Simulation summary

Ti<sub>11</sub>O<sub>18</sub> [P1] by r²SCAN+U => shear modulus μ 71.8 GPa, Young modulus 189 GPa, lateral contraction ratio ν 0.32, theoretical density 4.25 g cm⁻³, bulk modulus 171 GPa, universal elastic anisotropy (A<sub>U</sub>) 0.03
NiCo2S6 [Pbca] by r2SCAN meta-GGA => shear modulus μ 66 GPa, Young modulus 164 GPa
BaPt<sub>3</sub>P<sub>2</sub> [C2/m] by r2SCAN meta-GGA => shear modulus μ 31.3 GPa, Young modulus 86.0 GPa, lateral contraction ratio ν 0.37, theoretical density 10.7 g cm⁻³, bulk modulus 104 GPa, universal elastic anisotropy (A<sub>U</sub>) 12
K5V3O10 [P41212] by r2SCAN meta-GGA => shear modulus μ 16.5 GPa, Young modulus 42.3 GPa, lateral contraction ratio ν 0.29, theoretical density 2.72 g cm⁻³, bulk modulus 32.8 GPa, universal elastic anisotropy (A<sub>U</sub>) 0.05